Computed values

Mg3In2F8 (C2/m) / r2SCAN+rVV10 / heat capacity per unit mass at constant volume and 298 K 0.603 J/g·K
CaLa2Te4 (P2/m) / r2SCAN+rVV10 / heat capacity per unit mass at constant volume and 298 K 0.206 J/g·K
Ga4SnO7 (Pmn21) / r²SCAN / heat capacity per unit mass at constant volume and 298 K 0.442 J/g·K
AgMgP2O7 (C2) / r²SCAN / heat capacity per unit mass at constant volume and 298 K 0.593 J/g·K
Li2MgBr4 (Cmmm) / r²SCAN / heat capacity per unit mass at constant volume and 298 K 0.464 J/g·K
YAuSe2 (Pmn21) / r2SCAN+rVV10 / heat capacity per unit mass at constant volume and 298 K 0.217 J/g·K
LaBO3 (Pnma) / r²SCAN / heat capacity per unit mass at constant volume and 298 K 0.422 J/g·K
AgSiF6 (P-1) / r²SCAN / heat capacity per unit mass at constant volume and 298 K 0.612 J/g·K
CaSn(BO3)2 (R-3) / r²SCAN / heat capacity per unit mass at constant volume and 298 K 0.567 J/g·K
Ba2SrY2Cu2PtO10 (C2/m) / r²SCAN / heat capacity per unit mass at constant volume and 298 K 0.362 J/g·K
KSmTe2 (R-3m) / r2SCAN+rVV10 / heat capacity per unit mass at constant volume and 298 K 0.220 J/g·K
Dy2Be2GeO7 (P-421m) / r²SCAN / heat capacity per unit mass at constant volume and 298 K 0.386 J/g·K
BaAg2O4 (I41/a) / r²SCAN / heat capacity per unit mass at constant volume and 298 K 0.339 J/g·K
CsRb2SiF7 (P4/mbm) / r²SCAN / heat capacity per unit mass at constant volume and 298 K 0.490 J/g·K
HgBeTe2 (Pmc21) / r2SCAN+rVV10 / heat capacity per unit mass at constant volume and 298 K 0.196 J/g·K
ordered Cd0.75Zn0.25S (P-43m) / r²SCAN / heat capacity per unit mass at constant volume and 298 K 0.347 J/g·K
Ba2Cu2O3 (C2/m) / r²SCAN / heat capacity per unit mass at constant volume and 298 K 0.338 J/g·K